Calculated properties

With r2SCAN meta-GGA, we obtain for VW4Si10 [I4/mmm] a ρ (I ∥ a) at room temperature of 18 μΩ cm and a resistivity ρc at room temperature of 38 μΩ cm. With PBEsol + spin-orbit coupling, we obtain for AuY [Cmcm, no. 63] a ρ (I ∥ a) at room temperature of 26 μΩ cm, a resistivity ρb at room temperature of 41 μΩ cm and a resistivity ρc at room temperature of 32 μΩ cm. With r2SCAN meta-GGA, we obtain for tetragonal CuZr2 a ρ (I ∥ a) at room temperature of 32 μΩ cm and a resistivity ρc at room temperature of 42 μΩ cm. With r2SCAN meta-GGA, we obtain for AuSrSi3 [I4mm, no. 107] a ρ (I ∥ a) at room temperature of 17 μΩ cm and a resistivity ρc at room temperature of 78 μΩ cm. Calculations on PtW [Pmma, no. 51] with r2SCAN meta-GGA yield a ρ (I ∥ a) at room temperature of 14 μΩ cm, a resistivity ρb at room temperature of 12 μΩ cm and a resistivity ρc at room temperature of 37 μΩ cm.